First-principles data

Crystal & Space group & Method & Remark & Result \\
\hline
C12H12N2Po2 & P-1 & r2SCAN+D3(BJ) & doubtful: the cell isn't fully relaxed & volume of the unit cell 323.5 Å³; number of formula units Z 1 \\
GaMo$_{4}$S$_{8}$ & F$\bar{4}$3m & r²SCAN & - & volume of the unit cell (52 atoms) 939.6 Å³ \\
SnCd$_{3}$Te$_{4}$ & I$\bar{4}$2m & GGA-PBEsol & - & volume of the unit cell 588.9 Å³; number of formula units Z 2 \\
Sr$_{3}$NiOs$_{2}$O$_{9}$ & P$\bar{3}$m1 & r2SCAN+U & - & volume of the unit cell 184.2 Å³; number of atoms in the cell 15; volume per atom 12.28 Å³ \\
Co$_{2}$RuSi & Fm$\bar{3}$m & GGA-PBE & - & volume of the unit cell 192.1 Å³; number of formula units Z 4 \\
Na$_{5}$Fe$_{4}$O$_{8}$ & P$\bar{4}$ & r²SCAN & - & volume of the unit cell (Z = 1) 225.4 Å³; volume per atom 13.26 Å³ \\
NaScTe$_{2}$ & R$\bar{3}$m & r2SCAN+rVV10 & - & volume of the unit cell (hexagonal axes, Z = 3) 341.2 Å³ \\
TaMo & Cmme & MS-PBEl & - & volume of the unit cell 132.6 Å³; number of formula units Z 4 \\
Mg3MnO4 & Pm-3m & r2SCAN+U & - & volume of the unit cell (Z = 1) 78.64 Å³ \\
La & Im-3m & r²SCAN & - & volume of the unit cell (2 atoms) 76.56 Å³ \\
Ca$_{3}$Al$_{6}$(BO$_{3}$)$_{8}$ & R32 & r²SCAN & - & volume of the unit cell (hexagonal axes) 1323 Å³; number of formula units Z 3 \\
Al$_{3}$InNP$_{2}$As & Pm & GFN1-xTB (tight binding) & - & volume of the unit cell (Z = 1) 159.1 Å³ \\
Sn$_{2}$Si$_{3}$Ge$_{5}$ & I$\bar{4}$m2 & PET-OMat-S (machine-learned potential) & - & volume of the unit cell (20 atoms) 497.9 Å³; volume per atom 24.90 Å³ \\
BaSrAsCl & P4/mmm & r²SCAN & - & volume of the unit cell (4 atoms) 132.1 Å³; volume per atom 33.02 Å³ \\
RbSrFe$_{4}$As$_{4}$ & C2/m & SevenNet-l3i5 (machine-learned potential) & - & volume of the unit cell (Z = 2) 388.5 Å³; volume per atom 19.43 Å³ \\
Ba$_{2}$Pb$_{2}$ZnF$_{10}$ & I4/mmm & r²SCAN & - & volume of the unit cell (Z = 2) 478.8 Å³; volume per atom 15.96 Å³ \\